First-principles data

Task: estimate the r2SCAN result for a SrBON(10-2) slab (space group P21/c, no. 14) (O-terminated, with B beneath).
Answer: out-of-plane displacement of outer oxygen atoms (positive away from the slab centre) -0.34 Å

Task: estimate the r²SCAN+rVV10 result for a vanadium oxytrifluoride(001) slab (space group P21/c, no. 14) (F-terminated, with F beneath).
Answer: out-of-plane displacement of outer fluorine atoms (positive away from the slab centre) 0.00 Å

Task: estimate the r2SCAN result for an alpha-ruthenium tetraphosphide(010) slab (P-terminated, with P and Ru beneath).
Answer: out-of-plane displacement of outer phosphorus atoms (positive away from the slab centre) -0.05 Å

Task: estimate the r²SCAN+rVV10 result for an Y3Se4(001) slab (space group C2/m, no. 12) (Se-terminated, with Y beneath).
Answer: out-of-plane displacement of outer selenium atoms (positive away from the slab centre) -0.03 Å

Task: estimate the r2SCAN result for a Sm3Os(001) slab (space group Pnma, no. 62) (Os-terminated, with Sm beneath).
Answer: out-of-plane displacement of outer osmium atoms (positive away from the slab centre) -0.65 Å